Computed values

r2SCAN run on FeS (I-4m2) finished: cell volume V = 75.36 Å³, number of formula units Z = 2, volume per atom = 18.84 Å³
HSE12 run on Ti5Mo4Al (P4/mmm) finished: cell volume V (10 atoms) = 157.6 Å³
r2SCAN run on antiperovskite Sr3SnO (Pm-3m) finished: cell volume V = 136.3 Å³, number of atoms in the cell = 5
r2SCAN run on SrTiNb2N5 (P4/nbm) finished: cell volume V (18 atoms) = 229.0 Å³
r2SCAN run on K2Ga2Sn (I4/mmm) finished: cell volume V (Z = 4) = 632.2 Å³
MACE-MPA-0 (machine-learned potential) run on NaBiW2O8 (C2/m) finished: cell volume V = 684.2 Å³, number of atoms in the cell = 48, volume per atom = 14.25 Å³
LDA run on NiCuSb2 (P-3m1) finished: cell volume V = 70.43 Å³, number of atoms in the cell = 4
r2SCAN run on NiRh6Ga5 (Immm) finished: cell volume V = 319.9 Å³, number of formula units Z = 2